formula & space group & system & functional & remark & result \\
\hline
BaYAu$_2$ & #123 & - & PET-OMat-S (machine-learned potential) & without LO-TO splitting & highest phonon wavenumber at q = 0 (without LO–TO splitting) 127 cm-1 \\
CoPt$_2$NiAl$_4$ & #47 & - & PBEsol+SOC & - & DOS near E$_F$ (about ±0.4 eV) 0.464 states/eV per atom; largest atomic spin magnetic moment 0.638 μB; maximum absolute local orbital moment 0.033 μB \\
Sr$_2$CoO$_4$ & #12 & - & r2SCAN+U & - & magnetisation μ$_{0M}$ 0.38 T; Fermi-level spin polarization 100 % \\
hafnium(IV) telluride & #186 & - & r2SCAN+rVV10 & - & mean atomic volume 31.4 Å^3/atom \\
Sb$_4$O$_5$Cl$_2$ & #14 & substitutional selenium on the chlorine site (Se$_{Cl}$), on 1 of 8 sublattice sites & DFT-LDA & - & total spin moment m$_s$ of the cell 0.999 μB; largest atomic spin magnetic moment 0.212 μB \\
AgAl$_5$S$_8$ & #216 & - & HSE06 with spin-orbit coupling & - & calculated bandgap energy 2.38 eV \\
ReMn$_2$B & #63 & - & r2SCAN meta-GGA & - & shear modulus 135 GPa; Young's modulus 332 GPa \\
CuInSeS & #9 & - & r2SCAN meta-GGA & - & F$_{vib}$ including zero-point energy at 50 K 29 meV per atom; F$_{vib}$ including zero-point energy at 100 K 24 meV per atom; F$_{vib}$ including zero-point energy at 200 K 2 meV per atom; F$_{vib}$ including zero-point energy at 298 K -30 meV per atom; F$_{vib}$ including zero-point energy at 600 K -173 meV per atom; F$_{vib}$ including zero-point energy at 1000 K -423 meV per atom \\
FrLiZnS$_2$ & #119 & - & r2SCAN meta-GGA & - & abs(C$_Q$) for S 12.9 MHz; highest nuclear quadrupole resonance frequency of sulfur 7.11 MHz \\
C$_{18}$H$_{10}$N$_4$ & #15 & - & r2SCAN+rVV10 & - & per-atom electron population of the occupied C(2p) states 2.7; C 2p-band center vs. VBM (occupied states) -4.96 eV; per-atom electron population of the occupied H(1s) states 0.7; H 1s-band center vs. VBM (occupied states) -5.79 eV; per-atom electron population of the occupied N(2p) states 3.5; N 2p-band center vs. VBM (occupied states) -3.48 eV \\
Rb$_2$LaHgF$_8$ & #2 & - & r2SCAN meta-GGA & - & electron effective mass m* 30.00 m_e \\
MnCrAsO$_6$ & #102 & - & r2SCAN+U shifted to the HSE06 gap & - & calculated absorption onset energy minus bandgap 0.99 eV; lowest photon energy with direct absorption coefficient α$_{dir}$ ≥ 10 μm⁻¹ 3.59 eV; 589 nm absorption coefficient due to k-conserving transitions 0.00 per μm; photovoltaic efficiency limit of a 0.5 μm film from direct optical transitions 3.3 % \\
FeP2O7 & P21/m & - & r2SCAN+U & - & μ_Fe 4.09 μB \\
UHSeS & R3m & - & HSE06 hybrid DFT & - & calculated bandgap energy 1.90 eV \\
Ti$_2$Nb$_2$SeS & #74 & - & HSE06+D3(BJ) & - & mean atomic volume 16.2 Å^3/atom \\
amorphous Ge$_{21}$Se$_{27}$Te$_{52}$ & - & - & r2SCAN meta-GGA & a learned potential made the glass & static dielectric constant 21.694 \\